Calculated properties

tetragonal ordered ZnS0.2Se0.8 (I-4m2, no. 119) by LDA → unit cell volume 423.4 Å³, number of atoms in the cell 20
hexagonal Al2Ag3La (P6/mmm, no. 191) by GAM → unit cell volume 125.7 Å³, number of atoms in the cell 6, volume per atom 20.95 Å³
orthorhombic PtTaGe (Pnma, no. 62) by r2SCAN+SOC → unit cell volume 191.3 Å³, number of formula units Z 4
cubic Co4CdMgO8 (F-43m, no. 216) by PET-OMat-S (machine-learned potential) → unit cell volume 572.5 Å³, number of formula units Z 4
trigonal Pt2HfO6 (P-31m, no. 162) by PBEsol → unit cell volume (9 atoms) 101.4 Å³
hexagonal MoN (P63/mmc, no. 194) by MS2 → unit cell volume 79.85 Å³, number of formula units Z 4, volume per atom 9.981 Å³
rhombohedral Ba2RuO6B (R3m, no. 160) by r2SCAN → unit cell volume (hexagonal axes, Z = 3) 415.2 Å³
MgSn2HgS4 (P2/m) by r2SCAN → unit cell volume 175.9 Å³, number of formula units Z 1, volume per atom 21.99 Å³
argutite (GeO2) by optB88-vdW → unit cell volume 58.74 Å³, number of formula units Z 2
ZrPb (Cmcm) by r2SCAN → unit cell volume 198.6 Å³, number of formula units Z 4
monoclinic Ir3Ni3Ca2Sr (P2, no. 3) by r2SCAN → unit cell volume (36 atoms) 606.2 Å³
orthorhombic InMnNO (Pmc21, no. 26) by r2SCAN (remark: not the ground state) → unit cell volume 116.1 Å³, number of atoms in the cell 8
rhombohedral CdTl2O2 (R-3m, no. 166) by r2SCAN → unit cell volume (hexagonal axes, Z = 3) 287.9 Å³
hexagonal FeK3Te2O9 (P63/mmc, no. 194) by HSE06 → unit cell volume (30 atoms) 395.4 Å³
Ti2CGe MAX phase by AM05 → unit cell volume 104.0 Å³, number of formula units Z 2, volume per atom 13.00 Å³
orthorhombic GaInScLu2N5 (Imm2, no. 44) by PBEsol → unit cell volume (20 atoms) 238.2 Å³
trigonal Ni3CaP2 (P-3m1, no. 164) by r2SCAN → unit cell volume (6 atoms) 83.70 Å³
cubic CsGeCl3 (Pm-3m) by PET-OMAD-S (machine-learned potential) → unit cell volume 141.6 Å³, number of formula units Z 1
tetragonal ordered HoCu2Ge1.5Si0.5 (P4mm, no. 99) by r2SCAN → unit cell volume (10 atoms) 162.2 Å³, volume per atom 16.22 Å³
CdZnSeTe (P3m1) by PBEsol → unit cell volume 112.3 Å³, number of formula units Z 1
orthorhombic PdBaSb2 (Cmcm, no. 63) by PET-MAD-S 1.6 (machine-learned potential) → unit cell volume (Z = 4) 454.0 Å³
orthorhombic SnZn2Ti2 (Cmmm, no. 65) by HSE06 → unit cell volume 166.1 Å³, number of formula units Z 2, volume per atom 16.61 Å³
LaRh2Al3 (Cmcm) by r2SCAN → unit cell volume (Z = 4) 442.1 Å³
rhombohedral YNa3Cl6 (R3, no. 146) by r2SCAN+rVV10 → unit cell volume (hexagonal axes) 761.7 Å³, number of formula units Z 3
monoclinic Cu5Co2La5 (C2/m, no. 12) by r2SCAN → unit cell volume 538.6 Å³, number of atoms in the cell 24
tetragonal Sn2MnCr3 (P4mm, no. 99) by HSE03 → unit cell volume 83.12 Å³, number of atoms in the cell 6
spinel In2CdO4 (Fd-3m, no. 227) by MACE-MPA-0+D3(BJ) (machine-learned potential) → unit cell volume 794.0 Å³, number of atoms in the cell 56
trigonal Cu3LaO6 (P31m, no. 157) by r2SCAN → unit cell volume (30 atoms) 357.9 Å³
tetragonal ordered In0.5Al0.5P (P-4m2, no. 115) by MS2 → unit cell volume (8 atoms) 183.1 Å³
tetragonal AlFeMn (P4/nmm, no. 129) by r2SCAN (remark: doubtful: it relaxed to a cell whose proportions differ from the given one's by over 8%) → unit cell volume 74.57 Å³, number of formula units Z 2
orthorhombic GaIn2P2As (Imm2, no. 44) by PBEsol → unit cell volume (12 atoms) 292.3 Å³
tetragonal TaWGeSi3 (P4mm, no. 99) by PBEsol → unit cell volume 85.36 Å³, number of atoms in the cell 6, volume per atom 14.23 Å³